DFT results

tetragonal MgO4Sn3 (I4mm, tetragonal) by vdW-DF-C09 → unit-cell volume (Z = 2) 276.3 Å³, volume per atom 17.27 Å³